With DFT (LDA), we obtain for cubic Rb2SiCl6 (No. 225) a unit cell volume of 856.5 Å³, a number of atoms in the cell of 36 and a volume per atom of 23.79 Å³.
With rVV10, we obtain for hexagonal Ge2Bi2Te5 a unit cell volume of 294.1 Å³ and a number of formula units Z of 1.
Calculations on monoclinic ordered GaSb0.5As0.5 (No. 8) with optPBE-vdW yield a cell volume V (16 atoms) of 434.6 Å³ and a volume per atom of 27.16 Å³.
With DFT (r2SCAN), we obtain for orthorhombic CaMnTiN3 (No. 59) a volume of the unit cell of 139.9 Å³ and a number of atoms in the cell of 12.
With DFT (PBEsol), we obtain for rosiaite-type strontium metaantimonate a unit-cell volume (Z = 1) of 131.1 Å³.
Calculations on monoclinic Al2BNP2 (No. 8) with SevenNet-l3i5 (machine-learned potential) yield a conventional cell volume (12 atoms) of 163.8 Å³ and a volume per atom of 13.65 Å³.
With r²SCAN+rVV10, we obtain for tetragonal SmAuSb2 (No. 129) a conventional cell volume of 195.8 Å³, a number of formula units Z of 2 and a volume per atom of 24.47 Å³.
With DFT (r2SCAN), we obtain for LiCuMnO4 (Imma) a unit-cell volume (Z = 4) of 271.0 Å³.
Calculations on monoclinic TlAsO2 (No. 15) with r²SCAN+rVV10 yield a cell volume V (Z = 4) of 297.6 Å³.
With DFT (r2SCAN), we obtain for AgAuIn2Sn2 (P-4m2) a volume of the unit cell (Z = 1) of 148.0 Å³.
Calculations on MnCoPd2Cu8 (I4mm) with DFT (PBEsol) yield a unit cell volume (Z = 2) of 287.0 Å³ and a volume per atom of 11.96 Å³.
Calculations on cubic WMo2Mn (No. 216) with DFT (PBEsol) yield a volume of the conventional unit cell of 227.5 Å³ and a number of atoms in the cell of 16.
Calculations on orthorhombic Y2Sc2InN5 (No. 71) with DFT (PBEsol) yield a unit cell volume of 255.4 Å³, a number of atoms in the cell of 20 and a volume per atom of 12.77 Å³.
With DFT (PBEsol), we obtain for hexagonal ScAlSi (No. 189) a unit cell volume of 150.9 Å³ and a number of formula units Z of 3.
Calculations on Hf3CoNi2Al3 (P-62m) with BLYP yield a unit cell volume (9 atoms) of 145.3 Å³.
With r²SCAN+rVV10, we obtain for triclinic Si2Se3 (No. 2) a unit cell volume (30 atoms) of 800.4 Å³ and a volume per atom of 26.68 Å³.